First-principles data

Compound  Space group  Case  Method  Remark  Result
cubic yttrium(III) oxide  Ia3̄  Na(Y) defect, site at 0 0 0, multiplicity 8, Wyckoff letter a  r2SCAN with HSE06 band edges  further charges may be stable  unpaired electrons (charge 0) 0.00; unpaired electrons (charge -1) 1; unpaired electrons (charge -2) 0.00
C17H17O5P  P21  H vacancy, site 2a at 0.45 0.4 0.39  r2SCAN+rVV10 with HSE06 band edges  further charges may be stable  unpaired electrons (charge 0) 1
ordered Cd₀.₇₅Zn₀.₂₅S  P4̄3m  V(Cd) defect  r2SCAN with HSE06 band edges  further charges may be stable  unpaired electrons (charge +2) 0.00; unpaired electrons (charge 0) 0.00; unpaired electrons (charge -1) 1; unpaired electrons (charge -2) 0.00
Au(SeO₃)Cl  P1̄  Co(Au) defect, site multiplicity 2, Wyckoff letter i, coordinates 0.0, 0.58, 0.19  r2SCAN+rVV10 with HSE06 band edges  -  unpaired electrons (charge +1) 3; unpaired electrons (charge 0) 2; unpaired electrons (charge -1) 3